DFT results

Q: What does r2SCAN with HSE06 band edges give for zirconium incorporated on the yttrium sublattice (Zr_Y) in yttrium oxide fluoride (Pnma, #62) (at the chemical potential limit most favorable to the defect) (remark: further charges may be stable)?
A: The formation energy E_f of the defect with charge +1 for a Fermi level at the top of the valence band is -3.81 eV and the formation energy E_f of the defect with charge 0 for a Fermi level at the top of the valence band is 1.51 eV.